| crystal | symmetry | theory | remark | total magnetic moment [μB/formula unit] |
|---|---|---|---|---|
| CdCrO10V3 | No. 12 | r²SCAN | another spin order may be lower | 3.0 |
| Fe5Pt | No. 164 | revPBE | - | 13.27 |